r2SCAN+U predicts that PuTlO4 in P2_1/c, no. 14 has a Tl 6s electron count per atom (filled states) of 1.8, an occupied Tl 6s band centre relative to the VBM of -2.38 eV, a Tl 6p electron count per atom (filled states) of 0.4, an occupied Tl 6p band centre relative to the VBM of -3.01 eV, a Pu 6d electron count per atom (filled states) of 1.7 and an occupied Pu 6d band centre relative to the VBM of -3.44 eV.
r2SCAN+U predicts that Na2CrAsO7C in P2_1/m, no. 11 has a Cr quadrupolar coupling constant CQ (absolute value) of 2.35 MHz, a highest ν_NQR(Cr) of 1.18 MHz, a Vzz at the C nucleus of 2.90 ×10²¹ V/m², a C quadrupolar asymmetry parameter ηQ of 0.40, a Vzz at the As nucleus of -2.48 ×10²¹ V/m² and an As quadrupolar asymmetry parameter ηQ of 0.15.
r2SCAN predicts that Al5Pd2Sr in Immm, no. 71 has an interband contribution to ε2 at 3 eV of 12 and an interband contribution to ε2 at 5 eV of 5.4.
r2SCANh predicts that InMg3N3 in P6_3/mmc, no. 194 has a computed minimum vertical band gap of 0.841 eV.
r2SCAN gives Cu2FeSiS4 in Pmn21 (at 300 K) a force from third-order IFCs as % of that from second-order IFCs at classical thermal displacements of 20, a Γ_4ph as a percentage of Γ_total for heat-carrying phonons of 11 and a percentage of κ_lat carried by phonon coherences of 3.
r2SCAN gives MoWNb3 in C2/m, no. 12 a plasma energy ħω_p of 6.97 eV, a root-mean-square Fermi velocity of 6.70 ×10⁵ m/s, an electrical resistivity times electron MFP of 7.23 ×10⁻¹⁶ Ω m², a lowest free-carrier plasma energy of 6.45 eV, a Drude plasma energy (maximum over directions) of 7.76 eV and a ρ × λ (best axis) of 5.79 ×10⁻¹⁶ Ω m².
r2SCAN gives PdBiSr2O6 in P2_1/c, no. 14 a Bi 6s electron count per atom (filled states) of 1.2, a bismuth 6s band centre (filled states only, Fermi level at zero) of -9.48 eV, a Bi 6p electron count per atom (filled states) of 1.2, a bismuth 6p band centre (filled states only, Fermi level at zero) of -5.21 eV, a Pd 4d electron count per atom (filled states) of 8.0 and a palladium 4d band centre (filled states only, Fermi level at zero) of -3.75 eV.
r2SCAN predicts that V3TlO8 in P2_1/m, no. 11 has a formation energy of -2.34 eV/atom.
r2SCAN gives low tridymite (silica) in Cc, no. 9 a shortest Si–O distance of 1.60 Å.
LDA predicts that InPd2Pu2 in P4/mbm, no. 127 (remark: not the ground state) has a net spin moment of 2.13 μB per atom.
r2SCAN+rVV10 with HSE06 band edges gives Imma NiFe2O4(100) [spinel (110)] on P42/mnm SnO2(100) a valence band offset ΔEv (positive if lower in the substrate) of 1.95 eV and a conduction band offset ΔEc (positive if lower in the substrate) of 1.61 eV.
r2SCAN+rVV10 gives Sc2S3(001) on a SnTe(110) substrate an ideal work of separation of 0.46 J/m², a shortest interatomic distance across the interface of 2.78 Å and an interface dipole of -0.05 eV.
r2SCAN predicts that PuCuPbS3 in P2_1/m, no. 11 has a net spin moment of 0.83 μB per atom.
PBEsol0 predicts that GdNaSe2 in R-3m, no. 166 ((0001)-plane biaxial strain: -2.4%, cell clamped out of plane) has a lowest Γ-point phonon frequency excluding acoustic modes (imaginary reported as negative) of 119.4 1/cm.
r2SCAN+rVV10 with HSE06 band edges gives an InGaZnO4(11-20)/tetragonal PbTiO3(100) junction a valence band offset ΔEv (positive if lower in the substrate) of -0.87 eV and a conduction band offset ΔEc (positive if lower in the substrate) of -0.74 eV.
r2SCAN+U+rVV10 predicts that Ni3Ge2O9H4 in P31m, no. 157 has a shortest O–H distance of 0.96 Å, a shortest Ge–O distance of 1.72 Å and a shortest Ni–O distance of 2.03 Å.
DD-RSH-CAM gives Ba on B's site in h-BN in P63/mmc (remark: further charges may be stable) a 0–0 transition energy for electron capture starting from charge state 0 of 3.75 eV, an average phonon energy for electron capture in charge state 0 of 120 meV, an Eem (radiative e⁻ capture, initial charge 0) of 2.81 eV and a full width at half maximum of the emission band at 300 K for electron capture at charge 0 of 0.80 eV.
r2SCAN gives the chlorine-vacancy pair (Cl_C–V_C) in 4H-silicon carbide in P6_3mc, no. 186 (remark: Cl_C–v_C(+4) may not be converged) a (3+/4+) charge transition level above the VBM of -0.30 eV.
r2SCAN+U+rVV10 gives CsCuCl3 in P6122 an E_hull of 0.0 meV atom⁻¹ and a calculated density of 3.81 g/cc.
r2SCAN gives GaZn2Ti5 in I4/mmm, no. 139 a plasma energy ħω_p of 3.42 eV, a root-mean-square Fermi velocity of 3.36 ×10⁵ m/s, an electrical resistivity times electron MFP of 15.4 ×10⁻¹⁶ Ω m², a lowest free-carrier plasma energy of 2.03 eV, a Drude plasma energy (maximum over directions) of 3.94 eV and a ρ × λ (best axis) of 12.1 ×10⁻¹⁶ Ω m².
evGW0@r2SCAN gives Ge3Si3N8 in R3, no. 146 (+1.5% isotropic strain within the (0001) plane) a computed VBM–CBM gap of 4.69 eV.
r2SCAN gives Ga3PdSc3Si2 in P-62m, no. 189 a D(EF) of 0.41 per eV per atom.
r2SCAN predicts that ScNi4P3 in P4/mmm has a plasma energy ħω_p of 4.89 eV, a root-mean-square Fermi velocity of 4.55 ×10⁵ m/s, an electrical resistivity times electron MFP of 9.69 ×10⁻¹⁶ Ω m², a lowest free-carrier plasma energy of 4.65 eV, a Drude plasma energy (maximum over directions) of 5.01 eV and a ρ × λ (best axis) of 9.14 ×10⁻¹⁶ Ω m².
r2SCAN predicts that HfY3N4 in Cmmm, no. 65 has a modulus of rigidity (G) of 147 GPa, an elastic modulus of 353 GPa, a Poisson's ratio (μ) of 0.20, a calculated density of 7.60 g/cc, an incompressibility K of 196 GPa and a universal anisotropy index A^U of 0.01.
B3LYP+SOC predicts that CdRb2F2Cl2 in I4/mmm, no. 139 has a mean atomic volume of 25.3 Å3/atom.
r2SCAN+rVV10 predicts that K3UPu2S6 in C2/m has a Pu 5f electron count per atom (filled states) of 5.4, an occupied Pu 5f band centre relative to the VBM of -1.08 eV, a S 3p electron count per atom (filled states) of 4.7 and an occupied S 3p band centre relative to the VBM of -3.53 eV.
PBEsol predicts that IrNbTa2 in Ama2, no. 40 has a mean atomic volume of 16.7 Å3/atom.
r2SCAN predicts that PbCa3H2 in Cmcm, no. 63 has a ΘD (elastic) of 298.1 K.
r2SCAN+U+rVV10 predicts that Cu2(HCO3)(NO3)3 in P2_1, no. 4 has a bulk modulus of 23 GPa.
r2SCAN+rVV10 shifted to the HSE06 gap gives magnesium thioaluminate (MgAl2S4) in R-3m, no. 166 a refractive index for 589 nm light polarised normal to the c axis of 2.22 and an index of refraction along c at a wavelength of 589 nm of 2.29.
r2SCAN gives InYBa2O5 in Cmc2_1, no. 36 (600 K) a phonon frequency below which 50% of the heat is carried for a grain size of 100 nm of 70 1/cm and a phonon frequency below which 90% of the heat is carried for a grain size of 100 nm of 221 1/cm.
r2SCAN predicts that SrPt2In4 in Pnma has a formation energy of -0.70 eV/atom.